Simulation summary

| Formula | Symmetry | Method | Remark | Result |
|---|---|---|---|---|
| MgMo$_2$Se$_4$ | Fd-3m, #227 | LDA | not the ground state | total magnetic moment 5.31 μB/formula unit |
| NbOsSb | F-43m, #216 | r2SCAN+rVV10 | - | magnetic moment 0.00 μB per formula unit |
| YHf | P4/nmm | r2SCAN+D4 | - | total magnetic moment 0.00 μB per formula unit |
| Ba$_2$CoO$_3$ | P4/nmm, #129 | r2SCAN+U | - | total magnetic moment 0.00 μB per formula unit |
| FeTaTe$_3$ | P2$_1$/m, #11 | r2SCAN+rVV10 | - | net moment per formula unit 0.00 μB |
| Sn$_2$V$_2$STe$_7$ | P3m1, #156 | rev-vdW-DF2 | another spin order may be lower | total magnetic moment 1.42 μB per formula unit |
| ScTiFe$_2$O$_6$ | R3, #146 | PBE | not the ground state | magnetic moment per formula unit 9.0 μB |
| FePd$_2$Pt | P4/mmm, #123 | TASK | - | net magnetic moment 4.64 μB per formula unit |
| MnCu14Sn | P4/mmm | optB88-vdW | another spin order may be lower | magnetic moment 4.10 μB/formula unit |
| Zr$_2$Ti$_2$CrN$_5$ | Immm, #71 | r2SCAN | another spin order may be lower | magnetic moment 2.95 μB per formula unit |
| KBa3SiS3 | Pban | r2SCAN | - | total spin moment per formula unit 0.00 μB |
| Lu$_2$Ir$_3$Si | R-3m, #166 | r2SCAN | - | net moment 0.00 μB/formula unit |